{"formula": "Tl2K2Rb3CsTe4", "sg": "Pm", "xc": "r²SCAN", "conventional cell volume [Å³]": 565.9, "number of formula units Z": 1}